Computed values

Q: What does r2SCAN+rVV10 and r2SCAN give for trigonal BaBiMg₂Sb (P3m1)?
A: The average LO phonon energy is 21 meV.

Q: What does r²SCAN give for monoclinic Na₅O₆Re (C2/m)?
A: The average LO phonon energy is 54 meV.

Task: estimate the r²SCAN result for double perovskite CaMoO₆Sr₂.
Answer: average LO phonon energy 69 meV

Task: estimate the r²SCAN result for monoclinic Bi₄O₁₁V₂ (Cm).
Answer: average LO phonon energy 47 meV

Q: What does r²SCAN give for Y4N2Se2S (C2/m)?
A: The average LO phonon energy is 44 meV.

Task: estimate the r²SCAN result for defect chalcopyrite HgGa2S4 (I-4).
Answer: average LO phonon energy 27 meV

Task: estimate the r²SCAN result for tetragonal O₄TiZn₂.
Answer: average LO phonon energy 74 meV

Task: estimate the r²SCAN result for tetragonal AlCu₂InSe₄ (I4̄2m).
Answer: average LO phonon energy 28 meV

Q: What does r2SCAN+rVV10 and r2SCAN give for orthorhombic Bi₂OSe₂ (Cmc2₁)?
A: The average LO phonon energy is 26 meV.